First-principles data

Task: estimate the r2SCAN meta-GGA result for MgIr₄B₄ (P4₂/n).
Answer: distance to the convex hull 23 meV atom⁻¹, energy of cohesion 6.47 eV/atom, density of states at the Fermi level 0.47 per eV per atom, unrenormalised electronic heat capacity coefficient 9.90 mJ/(mol K²), volumetric mass density 12.25 g/cm3 and ΔE_f with SOC -0.346 eV/atom

Q: What does r2SCAN meta-GGA give for amorphous Ni65Hf16N10Co9 (remark: a learned potential made the glass)?
A: The vibrational entropy (300 K) is 3.69 k_B per atom and the ZPVE is 38.0 meV atom⁻¹.

Task: estimate the r2SCAN meta-GGA result for InMo3Se3 (P63/m).
Answer: S_vib at 50 K 45.5 J/(mol K), S_vib at 100 K 104.3 J/(mol K), S_vib at 200 K 198.1 J/(mol K), S_vib at 298 K 261.8 J/(mol K), S_vib at 600 K 380.1 J/(mol K) and S_vib at 1000 K 468.3 J/(mol K)

Task: estimate the PBEsol+DMFT result for a WTiO₄(1 1 0) slab (I4₁md) (4.7 Å thick film).
Answer: Sommerfeld coefficient γ 9.420 mJ/(mol K²)

Task: estimate the r2SCAN meta-GGA result for HfMoSn₄ (I4/mcm).
Answer: distance to the convex hull 27 meV atom⁻¹, energy of cohesion 4.28 eV/atom, density of states at the Fermi level 0.17 per eV per atom, unrenormalised electronic heat capacity coefficient 2.40 mJ/(mol K²), volumetric mass density 9.15 g/cm3 and ΔE_f with SOC -0.104 eV/atom

Task: estimate the r2SCAN meta-GGA result for Sr₂In₂Ge₃ (C2/m).
Answer: distance to the convex hull 31 meV atom⁻¹, energy of cohesion 3.36 eV/atom, density of states at the Fermi level 0.34 per eV per atom, unrenormalised electronic heat capacity coefficient 5.60 mJ/(mol K²) and volumetric mass density 5.35 g/cm3

Q: What does r2SCAN meta-GGA give for Sc₂RhGe (P2₁/m)?
A: The distance to the convex hull is 81 meV atom⁻¹, the energy of cohesion is 5.27 eV/atom, the density of states at the Fermi level is 0.39 per eV per atom, the unrenormalised electronic heat capacity coefficient is 3.68 mJ/(mol K²) and the volumetric mass density is 6.05 g/cm3.

Task: estimate the r2SCAN meta-GGA result for Hf4NiCu (P4/mmm).
Answer: distance to the convex hull 26 meV atom⁻¹, energy of cohesion 5.88 eV/atom, density of states at the Fermi level 0.62 per eV per atom, unrenormalised electronic heat capacity coefficient 8.82 mJ/(mol K²), volumetric mass density 12.76 g/cm3 and cohesive energy E_c including the spin-orbit interaction 5.64 eV/atom

Task: estimate the r2SCAN meta-GGA result for FeCoIr₂ (P4/mmm).
Answer: distance to the convex hull 64 meV atom⁻¹, energy of cohesion 5.97 eV/atom, density of states at the Fermi level 0.61 per eV per atom, unrenormalised electronic heat capacity coefficient 5.76 mJ/(mol K²), volumetric mass density 15.89 g/cm3 and ΔE_f with SOC -0.056 eV/atom

Task: estimate the r2SCAN meta-GGA result for LaTa₂Ni₉ (R-3m).
Answer: distance to the convex hull 104 meV atom⁻¹, energy of cohesion 5.35 eV/atom, density of states at the Fermi level 0.68 per eV per atom, unrenormalised electronic heat capacity coefficient 19.2 mJ/(mol K²), volumetric mass density 10.84 g/cm3 and ΔE_f with SOC -0.214 eV/atom

Task: estimate the r2SCAN+rVV10 result for amorphous Bi39Ta33Hf28 oxide (remark: a learned potential made the glass).
Answer: vibrational entropy (300 K) 2.81 k_B per atom and ZPVE 62.7 meV atom⁻¹

Task: estimate the r2SCAN meta-GGA result for Hf5In2Al (I4/mmm).
Answer: distance to the convex hull 21 meV atom⁻¹, energy of cohesion 5.29 eV/atom, density of states at the Fermi level 0.82 per eV per atom, unrenormalised electronic heat capacity coefficient 15.44 mJ/(mol K²), volumetric mass density 11.43 g/cm3 and ΔE_f with SOC -0.269 eV/atom

Task: estimate the r2SCAN meta-GGA result for Li3CeU2S6 (C2/m).
Answer: distance to the convex hull 52 meV atom⁻¹, energy of cohesion 4.95 eV/atom, density of states at the Fermi level 0.12 per eV per atom, unrenormalised electronic heat capacity coefficient 3.5 mJ/(mol K²), volumetric mass density 5.27 g/cm3 and ΔE_f with SOC -1.819 eV/atom

Q: What does r2SCAN meta-GGA give for Ca₂MgPd₂Ga₅ (P4/mbm)?
A: The distance to the convex hull is 107 meV atom⁻¹, the energy of cohesion is 3.37 eV/atom, the density of states at the Fermi level is 0.34 per eV per atom, the unrenormalised electronic heat capacity coefficient is 8.0 mJ/(mol K²) and the volumetric mass density is 5.85 g/cm3.

Task: estimate the r2SCAN meta-GGA result for Ba₆Au₅ (Immm).
Answer: distance to the convex hull 21 meV atom⁻¹, energy of cohesion 3.37 eV/atom, density of states at the Fermi level 0.84 per eV per atom, unrenormalised electronic heat capacity coefficient 21.8 mJ/(mol K²), volumetric mass density 7.89 g/cm3 and ΔE_f with SOC -0.702 eV/atom

Task: estimate the GGA-PBEsol result for TaMo₃ (P4/mmm).
Answer: entropy (298.15 K) 117.80 J/(mol K)

Q: What does r2SCAN meta-GGA give for LiDyO2 (Pnma)?
A: The constant-volume heat capacity (Cv, 50 K) is 11.6 J/(mol K), the constant-volume heat capacity (Cv, 100 K) is 30.4 J/(mol K), the constant-volume heat capacity (Cv, 200 K) is 62.4 J/(mol K), the constant-volume heat capacity (Cv, 298 K) is 78.4 J/(mol K), the constant-volume heat capacity (Cv, 600 K) is 93.6 J/(mol K) and the constant-volume heat capacity (Cv, 1000 K) is 97.2 J/(mol K).

Task: estimate the r2SCAN meta-GGA result for SrPd₂In₄ (Pnma).
Answer: distance to the convex hull 28 meV atom⁻¹, energy of cohesion 3.39 eV/atom, density of states at the Fermi level 0.39 per eV per atom, unrenormalised electronic heat capacity coefficient 6.37 mJ/(mol K²) and volumetric mass density 8.01 g/cm3

Q: What does a learned potential, quasi-harmonic to first order, at constant pressure, without any electrons' part, on a structure that the potential relaxed and DFT didn't give for MnAl₂Te₄ (I-4)?
A: The heat capacity at constant pressure at 300 K by a learned potential is 163.8 J/(mol K).

Q: What does r2SCAN+rVV10 give for CsBiZnTe3 (Cmcm)?
A: The constant-volume heat capacity (Cv, 50 K) is 91.8 J/(mol K), the constant-volume heat capacity (Cv, 100 K) is 129.0 J/(mol K), the constant-volume heat capacity (Cv, 200 K) is 144.0 J/(mol K), the constant-volume heat capacity (Cv, 298 K) is 147.0 J/(mol K), the constant-volume heat capacity (Cv, 600 K) is 148.8 J/(mol K) and the constant-volume heat capacity (Cv, 1000 K) is 149.4 J/(mol K).

Q: What does r2SCAN, quasi-harmonic to first order, at constant pressure, with the electrons' part, if any give for Cu₄Cd₂Zn (R-3)?
A: The constant-pressure heat capacity C_p at 300 K computed with the r2SCAN functional is 177.1 J/(mol K).

Task: estimate the r2SCAN meta-GGA result for NiAs-type ScTe (P63/mmc).
Answer: lowest Γ-point phonon frequency excluding acoustic modes (imaginary reported as negative) 119.3 cm-1, average linear CTE at 300 K 12.25 ×10⁻⁶ K⁻¹, linear thermal expansion coefficient perpendicular to the c axis at 300 K 11.41 ×10⁻⁶ K⁻¹, CTE ∥ c at 300 K 13.92 ×10⁻⁶ K⁻¹, mode-averaged Grüneisen parameter at T = 300 K 1.494 and isobaric heat capacity at 300 K 49.58 J/(mol K)

Q: What does r2SCAN meta-GGA give for Ni₈Al₂Si (C2/m)?
A: The distance to the convex hull is 77 meV atom⁻¹, the energy of cohesion is 4.84 eV/atom, the density of states at the Fermi level is 0.77 per eV per atom, the unrenormalised electronic heat capacity coefficient is 20.0 mJ/(mol K²) and the volumetric mass density is 7.64 g/cm3.

Task: estimate the r2SCAN meta-GGA result for Co₅Ni₄Rh (P1).
Answer: distance to the convex hull 41 meV atom⁻¹, energy of cohesion 4.75 eV/atom, density of states at the Fermi level 0.93 per eV per atom, unrenormalised electronic heat capacity coefficient 21.8 mJ/(mol K²) and volumetric mass density 9.51 g/cm3

Task: estimate the r2SCAN meta-GGA result for cobalt-hafnium-nickel-boron glass (56 at.% Co, 10 at.% Hf, 6 at.% Ni and 28 at.% B) (remark: a learned potential made the glass).
Answer: vibrational entropy (300 K) 2.95 k_B per atom and ZPVE 52.4 meV atom⁻¹

Task: estimate the r2SCAN meta-GGA result for cubic HfW₂O₈.
Answer: S_vib at 50 K 33 J/(mol K), S_vib at 100 K 87 J/(mol K), S_vib at 200 K 185 J/(mol K), S_vib at 298 K 260 J/(mol K), S_vib at 600 K 419 J/(mol K) and S_vib at 1000 K 551 J/(mol K)

Task: estimate the r2SCAN meta-GGA result for In₅P₃As₂ (I-4m2).
Answer: lowest Γ-point phonon frequency excluding acoustic modes (imaginary reported as negative) 46.56 cm-1, average linear CTE at 300 K 4.463 ×10⁻⁶ K⁻¹, mode-averaged Grüneisen parameter at T = 300 K 0.597, isobaric heat capacity at 300 K 231.2 J/(mol K) and entropy (298.15 K) 350.3 J/(mol K)

Task: estimate the r2SCAN+U result for Zn₂NiPoO₆ (C2/c).
Answer: distance to the convex hull 64 meV atom⁻¹, density of states at the Fermi level 0.04 per eV per atom, unrenormalised electronic heat capacity coefficient 0.9 mJ/(mol K²), volumetric mass density 7.16 g/cm3 and ΔE_f with SOC -1.161 eV/atom

Q: What does r2SCAN meta-GGA give for anti-NiAs-type RhB?
A: The S_vib at 50 K is 1.8 J/(mol K), the S_vib at 100 K is 9.0 J/(mol K), the S_vib at 200 K is 25.6 J/(mol K), the S_vib at 298 K is 40.0 J/(mol K), the S_vib at 600 K is 70.6 J/(mol K) and the S_vib at 1000 K is 95.0 J/(mol K).

Q: What does harmonic phonons in HSE06 (as a correction to r2SCAN's) give for Cu3TaTe4 (P-43m)?
A: The HSE06 vibrational entropy S_vib at 298 K is 328.8 J/(mol K), the lattice heat capacity at 298 K from HSE06 harmonic phonons is 192.0 J/(mol K), the high-to-low edge ratio of the lowest-lying vibrational band gap with the HSE06 hybrid functional (1 for a gapless spectrum) is 1.13, the HSE06 hybrid-functional frequency of the top Gamma-point mode excluding the LO shift is 227 cm-1, the largest imaginary phonon frequency (HSE06, given as negative, 0 if none) is 0 cm-1 and the lowest zone-center optical phonon frequency (HSE06, imaginary shown as negative) is 60 cm-1.

In experiments on unstrained V3Si (A15, Pm-3n), the Sommerfeld coefficient is 56 mJ/(mol K²) (unirradiated, derived from upper critical field slope, Hc2 slope and resistivity).
Task: estimate the PBEsol+DMFT result for A15 V₃Si (uniaxial [111] strain of +0.8%).
Answer: Sommerfeld coefficient γ 24.404 mJ/(mol K²)

Q: What does r2SCAN meta-GGA give for Sr₂Ni₃IrSb₄ (P-4m2)?
A: The distance to the convex hull is 47 meV atom⁻¹, the energy of cohesion is 4.04 eV/atom, the density of states at the Fermi level is 0.66 per eV per atom, the unrenormalised electronic heat capacity coefficient is 15.4 mJ/(mol K²), the volumetric mass density is 8.15 g/cm3 and the ΔE_f with SOC is -0.548 eV/atom.